Simulation summary

Within r2SCAN+rVV10, IrKTe2 (R-3m) is found to have a density of 7.30 g/cm³ and an energy above competing phases of 43 meV/atom.
Within r2SCAN+rVV10, the TiGa3(112)/tetragonal MoO2(100) interface is found to have a work of separation of 1.90 J/m², a shortest distance across of 1.83 Å and a contact potential of -2.11 eV.